DFT results

compound; symmetry; method; ΔE_hull [meV/atom]; cohesive energy per atom [eV per atom]; Fermi-level density of states [per eV per atom]; unenhanced Sommerfeld coefficient γ [mJ/(mol K²)]; ρ_calc [g cm⁻³]; ΔEf with SOC [eV per atom]
LaRuSn; Pnma; r²SCAN; 42; 5.08; 0.61; 4.32; 8.51; -0.585